Compound; Symmetry; Functional; Result
monoclinic Sc6SbAs2Se3; C2/m; r2SCAN meta-GGA; "Bader partial charge averaged over Sc sites 1.62 e; Bader partial charge averaged over Sb sites -1.61 e; Bader partial charge averaged over As sites -1.86 e; Bader partial charge averaged over Se sites -1.48 e"
orthorhombic Hg2AgPO4; Pbam; r2SCAN meta-GGA; "Bader partial charge averaged over Ag sites 0.52 e; Bader partial charge averaged over Hg sites 0.71 e; Bader partial charge averaged over P sites 3.86 e; Bader partial charge averaged over O sites -1.45 e"
tetragonal Al5Ni4Co; P4/mmm; r2SCAN meta-GGA; "Bader partial charge averaged over Co sites -2.13 e; Bader partial charge averaged over Ni sites -1.86 e; Bader partial charge averaged over Al sites 1.91 e"
monoclinic CaK2P2O7; P2_1/c; r2SCAN meta-GGA; "Bader partial charge averaged over K sites 0.88 e; Bader partial charge averaged over Ca sites 1.67 e; Bader partial charge averaged over P sites 3.85 e; Bader partial charge averaged over O sites -1.59 e"
tetragonal Al3TiHf12; P4/mmm; r2SCAN meta-GGA; "Bader partial charge averaged over Hf sites 0.19 e; Bader partial charge averaged over Ti sites 0.63 e; Bader partial charge averaged over Al sites -0.96 e"
monoclinic SmNd2Li3Te6; C2/m; r2SCAN+rVV10; "Bader partial charge averaged over Li sites 0.91 e; Bader partial charge averaged over Nd sites 1.76 e; Bader partial charge averaged over Sm sites 1.76 e; Bader partial charge averaged over Te sites -1.33 e"
K5Na3Cl8; R-3m; r2SCAN+rVV10; "Bader partial charge averaged over K sites 0.84 e; Bader partial charge averaged over Na sites 0.89 e; Bader partial charge averaged over Cl sites -0.86 e"
La4CuGe8; Pmm2; r2SCAN meta-GGA; "Bader partial charge averaged over La sites 1.48 e; Bader partial charge averaged over Cu sites -0.32 e; Bader partial charge averaged over Ge sites -0.70 e"
tetragonal SnAuCu2Se4; I-42m; r2SCAN meta-GGA; "Bader partial charge averaged over Cu sites 0.46 e; Bader partial charge averaged over Au sites 0.05 e; Bader partial charge averaged over Sn sites 1.19 e; Bader partial charge averaged over Se sites -0.54 e"
tetragonal CuAg2SbSe4; I-42m; r2SCAN+rVV10; "Bader partial charge averaged over Ag sites 0.32 e; Bader partial charge averaged over Cu sites 0.46 e; Bader partial charge averaged over Sb sites 1.11 e; Bader partial charge averaged over Se sites -0.55 e"
orthorhombic CuRb2ClF3; Aea2; r2SCAN+U; "Bader partial charge averaged over Rb sites 0.89 e; Bader partial charge averaged over Cu sites 1.31 e; Bader partial charge averaged over Cl sites -0.73 e; Bader partial charge averaged over F sites -0.79 e"
monoclinic Cs2BH4; P2_1/m; r2SCAN+rVV10; "Bader partial charge averaged over Cs sites 0.59 e; Bader partial charge averaged over B sites 1.79 e; Bader partial charge averaged over H sites -0.68 e"